Ba2NbOS3 (space group Immm, #71) by r2SCAN meta-GGA => modulus of the niobium nuclear quadrupole coupling e²Qq/h 55.7 MHz, maximum niobium nuclear quadrupole resonance (NQR) frequency 9.24 MHz, Vzz at the O nucleus -0.51 ×10²¹ V/m², EFG asymmetry (O) 0.85, modulus of the oxygen nuclear quadrupole coupling e²Qq/h 0.319 MHz, maximum oxygen nuclear quadrupole resonance (NQR) frequency 0.086 MHz
Hf2S3Ti (space group P-62c, #190) by DFT (PBEsol) => arithmetic mean of the Voigt and Reuss shear moduli 102.5 GPa, Young's modulus E in the Hill approximation 253.3 GPa, largest normal-mode wavenumber at the simulation cell's Brillouin-zone center 381.9 1/cm, energy relative to the composition-weighted average of TiS and HfS in their P-6m2 forms 17.90 meV/atom, Poisson's ratio (Voigt–Reuss–Hill average) 0.236, vL (polycrystal) 5.843 km s⁻¹
CuKS3Zr (space group Cmcm, #63) by Boltzmann equation in the hybrid HSE06 => fraction of the lattice thermal conductivity due to wave-like tunneling at 300 K with the HSE06 hybrid functional 10.28 %, κL,max/κL,min at 300 K (HSE06, BTE) 4.98, κL along the lowest-κ direction at 300 K (HSE06, BTE) 0.70 W/m-K, HSE06 average phonon linewidth-to-frequency ratio at 300 K 4.0 %, average κL at 300 K (HSE06, BTE) 2.20 W/m-K
Cl6MgRa2 (space group P21/c, #14) by r²SCAN+rVV10 => √⟨u²⟩ per Cartesian component for Ra at 0 K 0.041 Å, √⟨u²⟩ per Cartesian component for Mg at 0 K 0.058 Å, √⟨u²⟩ per Cartesian component for Cl at 0 K 0.061 Å
Rb2Cu4Cm4S9 (space group C2/m, #12) by r2SCAN meta-GGA => energy above hull (E_hull) 9 meV/atom, cohesive energy 4.66 eV per atom, crystal density 6.58 g/cm³, net magnetic moment 0.00 μB per formula unit, heat of formation with spin-orbit effects included -1.552 eV per atom
BiLa2O5 (space group P21/c, #14) by r2SCAN meta-GGA => mean atoms-in-molecules (AIM) basin volume for La 18.6 Å3, mean atoms-in-molecules (AIM) basin volume for Bi 17.4 Å3, mean atoms-in-molecules (AIM) basin volume for O 14.8 Å3
Ba2ZnF6 (space group I4/mmm), S on F's site, site 4c at 0 0.5 0 by r²SCAN with HSE06 band edges (remark: further charges may be stable) => E_ZPL (electron capture, initial charge 0) 4.78 eV, relaxation energy for electron capture in charge state 0 1.56 eV, mean phonon energy ħω for electron capture at q = 0 36 meV, lower limit on the Huang–Rhys factor for electron capture by a center of charge 0 43.3, PL band maximum ħω_max for radiative capture of a CBM electron in charge state 0 3.23 eV
Br6GdLiNa2 (space group R3, #146) by HSE06 hybrid DFT => calculated bandgap 5.30 eV
IrNi2Pt3 (space group Cmmm, #65) by r2SCAN meta-GGA => site-projected magnetic moment of Ir 0.26 μB
CoCu4Pd2 (space group R3m, #160) by MACE-MPA-0 (machine-learned potential) (remark: without LO-TO splitting) => highest Γ-point phonon frequency 236 1/cm
CdSe (space group P63mc, #186), hole-type charge carriers by HSE06 + SOC => Seebeck coefficient S at T = 300 K and doping concentration 1e+18 cm⁻³ 511 uV/K, Seebeck coefficient S at T = 300 K and doping concentration 1e+19 cm⁻³ 314 uV/K, Seebeck coefficient S at T = 300 K and doping concentration 1e+20 cm⁻³ 134 uV/K, Seebeck coefficient S at T = 300 K and doping concentration 1e+21 cm⁻³ 32 uV/K
Al3PtRh2Zr3 (space group P-62m, #189) by r2SCAN meta-GGA => calculated bandgap 0.00 eV
As2PtRb2 (space group Cmcm, #63), T = 300 K by r²SCAN+rVV10 => lattice thermal conductivity 0.61 W/m-K, phonon thermal conductivity of the isotopically pure crystal 0.61 W/m-K, phonon thermal conductivity κph in grains of size 100 nm 0.49 W/m-K, phonon thermal diffusivity Dph 0.45 mm²/s, volumetric specific heat at constant volume 1.35 MJ/(m³ K), anharmonic linewidth/frequency (heat-capacity-weighted, %) 5.7
Ag3P11 (space group Cm, #8) by HSE06 + SOC => intrinsic Seebeck coefficient along the direction of highest electrical conductivity at 900 K 277 uV/K, thermoelectric power of the undoped crystal along its second-best conducting axis at 900 K -100 uV/K, intrinsic Seebeck coefficient along the least conductive principal axis at 900 K 236 uV/K
CaO2Sr (space group I41/amd, #141) by DFT (PBEsol) => average volume per atom 15.2 Å3/atom
AuBi8Pt3 (space group R-3, #148) by r²SCAN+rVV10 => unscreened intraband plasma energy 3.80 eV, lowest bulk plasmon energy 14.19 eV, Q_LSP (−ε′/ε″) at 633 nm 0.10, opaque-surface solar absorptance α_sol 35 %, visible light transmittance of a 10 nm film 13 %, hyperbolic bandwidth 0.00 eV
Al3CoSi2Y3 (space group P-62m, #189) by rVV10 => bulk modulus 95 GPa
CoFS (space group P2/m, #10) by HSE06 hybrid DFT => calculated smallest valence-to-conduction band separation at the same k-point 2.41 eV
Bi2CeK3Se6 (space group C2/m, #12) by HSE06 hybrid DFT => calculated smallest valence-to-conduction band separation at the same k-point 2.73 eV
O2Ta(100) (space group P21/c, #14), O-terminated, with Ta beneath, from the bulk band edges by HSE06 hybrid DFT => surface electron affinity 3.76 eV
B4DyFe (space group P4/mmm, #123) by r2SCAN meta-GGA => crystal density 7.18 g/cm³, energy relative to competing phases 125 meV/atom, D(EF) 0.27 per eV per atom
Ca2MnAsO6 (space group P21/m) by r²SCAN+U => single-crystal elastic constant C46 7.8 GPa
Br3Cr (space group R-3, #148) by r²SCAN+U+rVV10 => B/G ratio 1.64, longitudinal sound velocity 2.91 km s⁻¹, transverse elastic wave velocity vt 1.69 km s⁻¹, Debye sound velocity vD 1.87 km s⁻¹, Debye temperature θD 187 K, amorphous limit of the lattice thermal conductivity 0.39 W/m-K
PtTa(101) (space group P4/mmm, #123), film thickness 4.6 Å by HSE12s (remark: doubtful: it includes the strain energy of another functional's geometry) => surface energy 2.34 J m-2